DFT results

r2SCAN+rVV10 gives amorphous 75ZnO-25In2O3 (mol%) (remark: a learned potential made the glass) a harmonic heat capacity (100 K) of 0.201 J/(g K), a harmonic heat capacity (150 K) of 0.285 J/(g K), a harmonic heat capacity (200 K) of 0.348 J/(g K), a harmonic heat capacity (250 K) of 0.392 J/(g K), a harmonic heat capacity (300 K) of 0.424 J/(g K) and a harmonic heat capacity (400 K) of 0.462 J/(g K).
r2SCAN+rVV10 gives amorphous Zr0.64Al0.17Sr0.14La0.05O0.912N0.559 (remark: a learned potential made the glass) a harmonic heat capacity (100 K) of 0.181 J/(g K), a harmonic heat capacity (150 K) of 0.275 J/(g K), a harmonic heat capacity (200 K) of 0.349 J/(g K), a harmonic heat capacity (250 K) of 0.404 J/(g K), a harmonic heat capacity (300 K) of 0.445 J/(g K) and a harmonic heat capacity (400 K) of 0.496 J/(g K).
r2SCAN+rVV10 gives amorphous C55B40H5 at 2.944 g/cm³ (remark: a learned potential made the glass; the glass is under strong stress) a harmonic heat capacity (500 K) of 1.43 J/(g K) and a harmonic heat capacity (600 K) of 1.62 J/(g K).
r2SCAN+rVV10 predicts that amorphous 81.7SiO2-12.4P2O5-5.9Al2O3 (mol%) (remark: a learned potential made the glass) has a harmonic heat capacity (500 K) of 0.967 J/(g K) and a harmonic heat capacity (600 K) of 1.03 J/(g K).
r2SCAN+rVV10 predicts that amorphous Ge35As15Sn15Te35 (remark: a learned potential made the glass) has a harmonic heat capacity (500 K) of 0.248 J/(g K) and a harmonic heat capacity (600 K) of 0.249 J/(g K).
r2SCAN+rVV10 gives amorphous 57.1ZnO-16.1In2O3-18.6ZrO2-8.1Ga2O3 (mol%) (remark: a learned potential made the glass) a harmonic heat capacity (100 K) of 0.201 J/(g K), a harmonic heat capacity (150 K) of 0.291 J/(g K), a harmonic heat capacity (200 K) of 0.359 J/(g K), a harmonic heat capacity (250 K) of 0.408 J/(g K), a harmonic heat capacity (300 K) of 0.443 J/(g K) and a harmonic heat capacity (400 K) of 0.487 J/(g K).
r2SCAN+rVV10 gives amorphous Hf69Al18Ti13 oxide (remark: a learned potential made the glass) a harmonic heat capacity (100 K) of 0.127 J/(g K), a harmonic heat capacity (150 K) of 0.194 J/(g K), a harmonic heat capacity (200 K) of 0.250 J/(g K), a harmonic heat capacity (250 K) of 0.292 J/(g K), a harmonic heat capacity (300 K) of 0.323 J/(g K) and a harmonic heat capacity (400 K) of 0.364 J/(g K).
r2SCAN+rVV10 predicts that amorphous 50In2O3-28.3Al2O3-10.4Ga2O3-11.3SiO2 (mol%) (remark: a learned potential made the glass) has a harmonic heat capacity (500 K) of 0.538 J/(g K) and a harmonic heat capacity (600 K) of 0.559 J/(g K).
r2SCAN+rVV10 gives amorphous Si0.55La0.26Zr0.19O1.034N0.557 (remark: a learned potential made the glass) a harmonic heat capacity (100 K) of 0.183 J/(g K), a harmonic heat capacity (150 K) of 0.277 J/(g K), a harmonic heat capacity (200 K) of 0.353 J/(g K), a harmonic heat capacity (250 K) of 0.414 J/(g K), a harmonic heat capacity (300 K) of 0.463 J/(g K) and a harmonic heat capacity (400 K) of 0.534 J/(g K).
r2SCAN+rVV10 gives amorphous Si12Te88 (remark: a learned potential made the glass) a harmonic heat capacity (100 K) of 0.170 J/(g K), a harmonic heat capacity (150 K) of 0.189 J/(g K), a harmonic heat capacity (200 K) of 0.199 J/(g K), a harmonic heat capacity (250 K) of 0.204 J/(g K), a harmonic heat capacity (300 K) of 0.207 J/(g K) and a harmonic heat capacity (400 K) of 0.211 J/(g K).
r2SCAN+rVV10 predicts that amorphous Si95Ba5 oxynitride with 19% N (remark: a learned potential made the glass) has a harmonic heat capacity (100 K) of 0.229 J/(g K), a harmonic heat capacity (150 K) of 0.366 J/(g K), a harmonic heat capacity (200 K) of 0.483 J/(g K), a harmonic heat capacity (250 K) of 0.583 J/(g K), a harmonic heat capacity (300 K) of 0.667 J/(g K) and a harmonic heat capacity (400 K) of 0.796 J/(g K).
r2SCAN+rVV10 predicts that amorphous 59SiO2-41MgO (mol%) (remark: a learned potential made the glass) has a harmonic heat capacity (500 K) of 1.01 J/(g K) and a harmonic heat capacity (600 K) of 1.07 J/(g K).
r²SCAN predicts that Fe66B18Zr16 glass (remark: a learned potential made the glass) has a harmonic heat capacity (100 K) of 0.227 J/(g K), a harmonic heat capacity (150 K) of 0.310 J/(g K), a harmonic heat capacity (200 K) of 0.359 J/(g K), a harmonic heat capacity (250 K) of 0.389 J/(g K), a harmonic heat capacity (300 K) of 0.408 J/(g K) and a harmonic heat capacity (400 K) of 0.431 J/(g K).
r2SCAN+rVV10 predicts that amorphous Si72Al28 oxide (remark: a learned potential made the glass) has a harmonic heat capacity (100 K) of 0.264 J/(g K), a harmonic heat capacity (150 K) of 0.419 J/(g K), a harmonic heat capacity (200 K) of 0.549 J/(g K), a harmonic heat capacity (250 K) of 0.658 J/(g K), a harmonic heat capacity (300 K) of 0.750 J/(g K) and a harmonic heat capacity (400 K) of 0.888 J/(g K).
r2SCAN+rVV10 gives amorphous 62.5Al2O3-16.7HfO2-16.7ZrO2-4.2La2O3 (mol%) (remark: a learned potential made the glass) a harmonic heat capacity (500 K) of 0.690 J/(g K) and a harmonic heat capacity (600 K) of 0.722 J/(g K).
r2SCAN+rVV10 predicts that amorphous 77SnO2-23ZnO (mol%) (remark: a learned potential made the glass) has a harmonic heat capacity (500 K) of 0.459 J/(g K) and a harmonic heat capacity (600 K) of 0.474 J/(g K).
r2SCAN+rVV10 gives amorphous Si0.72Ca0.17Al0.11O0.562N0.809 (remark: a learned potential made the glass) a harmonic heat capacity (100 K) of 0.214 J/(g K), a harmonic heat capacity (150 K) of 0.366 J/(g K), a harmonic heat capacity (200 K) of 0.500 J/(g K), a harmonic heat capacity (250 K) of 0.613 J/(g K), a harmonic heat capacity (300 K) of 0.707 J/(g K) and a harmonic heat capacity (400 K) of 0.846 J/(g K).
r2SCAN+rVV10 gives amorphous As23Ge11Se66 (remark: a learned potential made the glass) a harmonic heat capacity (500 K) of 0.316 J/(g K) and a harmonic heat capacity (600 K) of 0.318 J/(g K).
r2SCAN+rVV10 gives amorphous Al32La31Si25Zr12 oxide (remark: a learned potential made the glass) a harmonic heat capacity (500 K) of 0.593 J/(g K) and a harmonic heat capacity (600 K) of 0.619 J/(g K).
r2SCAN+rVV10 predicts that amorphous Si57C31N12 at 2.736 g/cm³ (remark: a learned potential made the glass) has a harmonic heat capacity (500 K) of 0.959 J/(g K) and a harmonic heat capacity (600 K) of 1.01 J/(g K).
r2SCAN+rVV10 gives amorphous Si25Ge22Te53 (remark: a learned potential made the glass) a harmonic heat capacity (100 K) of 0.185 J/(g K), a harmonic heat capacity (150 K) of 0.219 J/(g K), a harmonic heat capacity (200 K) of 0.238 J/(g K), a harmonic heat capacity (250 K) of 0.249 J/(g K), a harmonic heat capacity (300 K) of 0.256 J/(g K) and a harmonic heat capacity (400 K) of 0.264 J/(g K).
r²SCAN gives Fe62B26Si12 glass (remark: a learned potential made the glass) a harmonic heat capacity (100 K) of 0.236 J/(g K), a harmonic heat capacity (150 K) of 0.347 J/(g K), a harmonic heat capacity (200 K) of 0.421 J/(g K), a harmonic heat capacity (250 K) of 0.470 J/(g K), a harmonic heat capacity (300 K) of 0.504 J/(g K) and a harmonic heat capacity (400 K) of 0.544 J/(g K).
r2SCAN+rVV10 gives amorphous 64.6ZnO-22.2Al2O3-4.4Ga2O3-8.9MgO (mol%) (remark: a learned potential made the glass) a harmonic heat capacity (100 K) of 0.243 J/(g K), a harmonic heat capacity (150 K) of 0.362 J/(g K), a harmonic heat capacity (200 K) of 0.458 J/(g K), a harmonic heat capacity (250 K) of 0.532 J/(g K), a harmonic heat capacity (300 K) of 0.588 J/(g K) and a harmonic heat capacity (400 K) of 0.662 J/(g K).
r2SCAN+rVV10 gives amorphous 96.4ZrO2-3.6La2O3 (mol%) (remark: a learned potential made the glass) a harmonic heat capacity (100 K) of 0.173 J/(g K), a harmonic heat capacity (150 K) of 0.274 J/(g K), a harmonic heat capacity (200 K) of 0.352 J/(g K), a harmonic heat capacity (250 K) of 0.409 J/(g K), a harmonic heat capacity (300 K) of 0.449 J/(g K) and a harmonic heat capacity (400 K) of 0.499 J/(g K).
r2SCAN+rVV10 gives amorphous 74.2HfO2-15.1Al2O3-10.7Ta2O5 (mol%) (remark: a learned potential made the glass) a harmonic heat capacity (500 K) of 0.373 J/(g K) and a harmonic heat capacity (600 K) of 0.387 J/(g K).
r2SCAN+rVV10 gives amorphous 85.1SiO2-14.9B2O3 (mol%) (remark: a learned potential made the glass; the cells have voids) a harmonic heat capacity (500 K) of 1.02 J/(g K) and a harmonic heat capacity (600 K) of 1.09 J/(g K).
r2SCAN+rVV10 gives amorphous Ta61Zr39 oxide (remark: a learned potential made the glass) a harmonic heat capacity (100 K) of 0.141 J/(g K), a harmonic heat capacity (150 K) of 0.210 J/(g K), a harmonic heat capacity (200 K) of 0.265 J/(g K), a harmonic heat capacity (250 K) of 0.305 J/(g K), a harmonic heat capacity (300 K) of 0.335 J/(g K) and a harmonic heat capacity (400 K) of 0.375 J/(g K).
r2SCAN+rVV10 gives amorphous C60H40 (density 1.812 g/cm³) (remark: a learned potential made the glass) a harmonic heat capacity (500 K) of 1.66 J/(g K) and a harmonic heat capacity (600 K) of 1.91 J/(g K).
r2SCAN+rVV10 gives amorphous Ge48Se32S20 (remark: a learned potential made the glass) a harmonic heat capacity (500 K) of 0.366 J/(g K) and a harmonic heat capacity (600 K) of 0.369 J/(g K).
r2SCAN+rVV10 predicts that amorphous Hf50Lu30La12Si8 oxide (remark: a learned potential made the glass) has a harmonic heat capacity (500 K) of 0.329 J/(g K) and a harmonic heat capacity (600 K) of 0.340 J/(g K).
r2SCAN+rVV10 gives amorphous Ta39Zr38Hf23 oxide (remark: a learned potential made the glass) a harmonic heat capacity (100 K) of 0.136 J/(g K), a harmonic heat capacity (150 K) of 0.205 J/(g K), a harmonic heat capacity (200 K) of 0.259 J/(g K), a harmonic heat capacity (250 K) of 0.299 J/(g K), a harmonic heat capacity (300 K) of 0.329 J/(g K) and a harmonic heat capacity (400 K) of 0.368 J/(g K).
r2SCAN+rVV10 predicts that amorphous 47.1In2O3-44.1GeO2-8.8SnO2 (mol%) (remark: a learned potential made the glass) has a harmonic heat capacity (100 K) of 0.175 J/(g K), a harmonic heat capacity (150 K) of 0.253 J/(g K), a harmonic heat capacity (200 K) of 0.314 J/(g K), a harmonic heat capacity (250 K) of 0.359 J/(g K), a harmonic heat capacity (300 K) of 0.393 J/(g K) and a harmonic heat capacity (400 K) of 0.436 J/(g K).